r2SCAN+rVV10 gives CoZrCl7 in C2/m a cell volume V of 879.1 Å³ and a number of atoms in the cell of 36.

r2SCAN+rVV10 gives Bi2V2WMoO14 in P-1 a conventional cell volume of 510.0 Å³ and a number of formula units Z of 2.

r²SCAN predicts that LaPtGeN in P4/nmm has a cell volume (8 atoms) of 140.9 Å³.

SevenNet-0 (machine-learned potential) predicts that AuIn4 in Ccce has a unit cell volume (20 atoms) of 511.6 Å³ and a volume per atom of 25.58 Å³.

GGA-PBEsol gives MgZn2SeTe2 in P3m1 a cell volume V of 165.8 Å³ and a number of atoms in the cell of 6.

GGA-PBEsol predicts that ordered Cd0.25Zn0.75Se0.75Te0.25 in R3m has a unit cell volume (hexagonal axes, 24 atoms) of 602.3 Å³.

HSE gives Na2PdH4 in P4/mmm a cell volume (Z = 1) of 91.42 Å³.

rVV10 predicts that NO2 in P-1 has a cell volume of 77.90 Å³, a number of atoms in the cell of 6 and a volume per atom of 12.98 Å³.